Calculated properties

r2SCAN+rVV10 predicts that C7H15NO4 (P21) has a shear modulus of 8.6 GPa, a Young's modulus of 22.5 GPa, a Poisson ratio of 0.31, a density of 1.48 g/cm³, a hydrostatic bulk modulus of 20.0 GPa and a universal anisotropy index of 1.0.